CsKSiOS2 (space group P-1) | r2SCAN+rVV10 | calculated direct band gap 4.09 eV